First-principles data

r2SCAN+rVV10 predicts that C6H2Cl3I (P21/c) has a ⟨q_Bader⟩(C) of 0.04 e, a ⟨q_Bader⟩(H) of 0.11 e, a ⟨q_Bader⟩(I) of 0.22 e and a ⟨q_Bader⟩(Cl) of -0.22 e.

SevenNet-0 (machine-learned potential) gives TlNbO3 (P4mm) a formation enthalpy of -2.07 eV per atom.

Boltzmann equation in r2SCAN predicts that ZnBeO2 (I-42d) has a wave-like tunneling fraction of the lattice thermal conductivity at 300 K from the Boltzmann transport equation with r2SCAN of 1.14 %, a κ_L anisotropy (max/min) at 300 K from the r²SCAN phonon BTE of 1.20, a r2SCAN BTE phonon thermal conductivity κ_ph in the direction of poorest heat conduction at 300 K of 23.46 W/(m K), a mean ratio of phonon line width to phonon frequency at 300 K (DFT-BTE, r2SCAN) of 0.89 % and an average lattice thermal conductivity at 300 K from the Boltzmann transport equation with r2SCAN of 26.62 W/(m K).

r2SCAN meta-GGA gives K2Ge(IO3)6 (R-3) (at 300 K) a median free path of the heat carriers of 14 nm, a median speed of heat-carrying phonons of 2.0 km/s and a median lifetime of the phonons responsible for heat conduction of 6.5 ps.

r2SCAN+U+rVV10 gives RbZnCrCl6 (P312) a paramagnetic Curie–Weiss temperature of -1.6 K.

r2SCAN meta-GGA gives Ba2CaCu2ZnO6 (P4/mmm) a dE_g/dP of 3.2 meV/GPa, a theoretical V(dE_g/dV) of -0.27 eV, a theoretical rate of change of the minimum vertical gap with the natural logarithm of volume of -1.59 eV, a log-log slope of magnetic moment versus volume of 0.17 and a B of 85.0 GPa.

r2SCAN meta-GGA predicts that TaAl2 (Cmcm) has a real permittivity ε′ at 633 nm of 5.5 and an ε″(633 nm) of 20.

optB88-vdW gives NaAg3HfS4 (P-43m) (+3.38% shear strain between [001] and [110]) a total energy per atom referenced to zero strain of 0.214 meV atom⁻¹ and a stress in shear of 0.327 GPa.

r2SCAN+rVV10 with HSE06 band edges gives cubic HfO2(110)/cubic GaSb(110) a valence band step from GaSb to HfO2 of -3.57 eV and a conduction band step from GaSb to HfO2 of 1.25 eV.

HSE06 hybrid DFT predicts that a gallium substitutional on mercury (Ga(Hg)) (next to 4 Te) in Hg5SeTe4 (I-4) (1 in 15) has a theoretical energy gap between occupied and unoccupied states of 0.000 eV.

r2SCAN+rVV10 gives C13H9Fe2NO6S (P-1) a m_e* at 8° from b of 5.4 m_e and an effective mass of conduction electrons along a direction inclined 26° to the reciprocal lattice vector a* of 17 m_e.

r2SCAN+rVV10 with HSE06 band edges gives cubic GaAs(110)/cubic LuNiSb(110) a valence band step from LuNiSb to GaAs of -0.46 eV and a conduction band step from LuNiSb to GaAs of 0.50 eV.

r2SCAN meta-GGA predicts that Sc3CoPd (Fmmm) has a scandium 3d occupation number per atom of 1.9, a Sc 3d-band center vs. E_F (occupied states) of -1.80 eV, a cobalt 3d occupation number per atom of 8.0, a Co 3d-band center vs. E_F (occupied states) of -1.90 eV, a palladium 4d occupation number per atom of 9.3 and a Pd 4d-band center vs. E_F (occupied states) of -3.59 eV.

r2SCAN+rVV10 with HSE06 band edges gives Cmce Ga(111) on I-42m Ag2BaGeS4(110) (remark: this method failed a lab check: a barrier's change between two metals on one substrate) an n-type SBH of 0.906 eV and a p-type SBH of 0.720 eV.

r2SCAN meta-GGA gives MgPd4In3 (I4/mmm) a single-crystal elastic constant C11 of 197 GPa, a single-crystal elastic constant C12 of 67.2 GPa, a single-crystal elastic constant C13 of 116 GPa, a single-crystal elastic constant C33 of 151 GPa, a single-crystal elastic constant C44 of 64.1 GPa and a single-crystal elastic constant C66 of 15.9 GPa.

RPBE predicts that the (001) surface of SmZn2Ga2 (I4/mmm) (remark: on (001), C next to Sm, H to Ga and Sm) has a DFT-RPBE CH4 dissociation barrier starting from the gas-phase molecule of 1.21 eV, a CH4 dissociation TS energy (RPBE) of 1.21 eV and a RPBE energy of CH4 fragments coadsorbed on neighboring sites of 0.63 eV.